Simulation summary

Formula	Space group	System	Theory	Remark	Result
ilmenite-type GeO3Zn	R-3, no. 148	temperature: 300	Boltzmann equation in PET-MAD, on a structure that the potential relaxed and DFT didn't	-	share of the lattice thermal conductivity that is tunnelling between modes at 300 K by the Boltzmann equation in a learned potential 4.21 %; share of the heat-carrying phonons' scattering that is by four-phonon collisions at 300 K by the Boltzmann equation in a learned potential 7.9 %; free path beyond which half of the heat is carried at 300 K by the Boltzmann equation in a learned potential 37.3 nm; lattice thermal conductivity along a at 300 K by the Boltzmann equation in a learned potential 9.89 W/(m K); lattice thermal conductivity along b at 300 K by the Boltzmann equation in a learned potential 9.89 W/(m K); lattice thermal conductivity along c at 300 K by the Boltzmann equation in a learned potential 7.71 W/(m K)
Ba3Fe2O9Te	P6_3mc, no. 186	calculated at 300 K	r2SCAN+U	-	cubic forces at classical thermal displacements percent of harmonic 16; four phonon percent of heat carrying phonons scattering 8; tunnelling percent of conductivity 15
InO6Sr2Ta	C2/m, no. 12	negative charge carriers (e⁻)	HSE06 with spin–orbit coupling	-	Seebeck coefficient at 600 K (doping 1e+18 per cm³) -533 μV/K; Seebeck coefficient at 600 K (doping 1e+19 per cm³) -337 μV/K; Seebeck coefficient at 600 K (doping 1e+20 per cm³) -162 μV/K; Seebeck coefficient at 600 K (doping 1e+21 per cm³) -90 μV/K
Na3NpO4(OH)2·2H2O	P2_1/c, no. 14	-	r2SCAN	-	hole mass (along b) 4.3 m_e; hole mass (at 11° from the normal to the ab plane) 5.0 m_e; hole mass (at 11° from a) 11 m_e
Pb2CuPuO8	C2/m	-	r2SCAN	-	energy above hull 63 meV/atom; cohesive energy 4.40 eV/atom; density 8.48 g/cm³; formation energy with spin-orbit coupling -1.440 eV/atom
Hf2Al	P63/mmc	-	LDA	-	volume 18.8 Å³ per atom
Ca4PdCu3	Pmm2	-	r2SCAN	-	width of hyperbolic range 0.00 eV; mean interband ε2 from 800 to 2500 nm 26
TiNbMoAl	P4mm	-	r2SCAN	-	reflectance (450 nm) 56 %; reflectance (550 nm) 61 %; reflectance (633 nm) 59 %; reflectance (650 nm) 58 %
Rh3Ta(0001)	R-3m, no. 166	thickness t = 4.4 Å	r2SCAN	-	work function 4.87 eV
amorphous As33Se53S14	-	-	r2SCAN+rVV10	a learned potential made the glass; this method failed its lab check; its conductivities tend to be low	Allen-Feldman thermal conductivity (600 K) 0.152 W/(m K)
CPrRh3	Pm-3m, no. 221	-	r2SCAN	-	colour CIELAB (L*) 78; colour CIELAB (a*) -6; colour CIELAB (b*) 3; colour CIELAB (C*) 7
spinel MgO4Ti2	-	uniaxially strained by +1% along [001]	GFN1-xTB (tight binding)	without LO-TO splitting	highest zone-center phonon 550 cm⁻¹
CN3Zr4	I4/mmm, no. 139	-	PET-OMat-S (machine-learned potential)	-	lowest optical phonon at the zone centre (negative if imaginary) 157.8 cm⁻¹
InO4Ta	Cmmm, no. 65	uniaxially strained by +2% along [100]	HSE06	-	computed smallest direct gap 3.949 eV
ErZn2	Imma	-	r2SCAN	-	shear modulus 49.0 GPa; Young's modulus 121 GPa; Poisson ratio 0.24; density 8.66 g/cm³; hydrostatic bulk modulus 77.4 GPa; universal anisotropy index 0.17
Sn4SrTe5(1 0 5)	Immm, no. 71	Sn4SrTe5 termination above Sn4SrTe5, from the bulk band edges	HSE06	-	surface ionization energy 4.05 eV